Computed values

| Crystal | Symmetry | Method | Average phonon frequency of the Ni atoms [cm^-1] | Average phonon frequency of the Ga atoms [cm^-1] | Average phonon frequency of the Cl atoms [cm^-1] |
|---|---|---|---|---|---|
| NiGa$_2$Cl$_8$ | C2/c | r2SCAN+U+rVV10 | 165 | 194 | 188 |